DFT results

Task: estimate the r2SCAN+U result for Mn2HfWO8 (space group Cmmm).
Answer: % change in a per 1% change in cell volume 0.23, per cent change in b-axis length for a unit-cell volume change of 1 per cent 0.67 and percent change in lattice parameter c per 1% change in volume 0.10